Simulation summary

Task: estimate the PBE result for CuO (P42/mmc) (+3% biaxial strain in the (001) plane) (remark: doubtful).
Answer: out-of-plane strain normal to (001) -1.956 %

Task: estimate the PBEsol result for rutile IrO2 (biaxially strained by +2.4% in the (001) plane).
Answer: out-of-plane strain normal to (001) -1.589 %

Task: estimate the r²SCAN result for Si2GeSn (P-4m2, #115) (biaxially strained by -1.5% in the (001) plane).
Answer: out-of-plane strain normal to (001) 1.128 %

Task: estimate the PBEsol result for BeSO4 (I-4, #82) (biaxially strained by -1.2% in the (001) plane).
Answer: out-of-plane strain normal to (001) 0.668 %

Q: What does PBEsol give for LiBO2 (I-42d) (-0.75% biaxial strain in the (001) plane)?
A: The out-of-plane strain normal to (001) is 0.862 %.

Task: estimate the PBEsol result for Al3P2Sb (I-4m2, #119) (biaxially strained by +1.6% in the (001) plane).
Answer: out-of-plane strain normal to (001) -1.746 %

Q: What does PBEsol give for rutile RuO2 (biaxially strained by +1% in the (001) plane)?
A: The out-of-plane strain normal to (001) is -0.744 %.

Task: estimate the PBEsol result for BaCu2S2 (I4/mmm, #139) (biaxially strained by -1.5% in the (001) plane) (remark: doubtful).
Answer: out-of-plane strain normal to (001) 1.307 %

Q: What does PBEsol give for InGa2As3 (I-4m2, #119) (biaxially strained by +1.2% in the (001) plane)?
A: The out-of-plane strain normal to (001) is -1.224 %.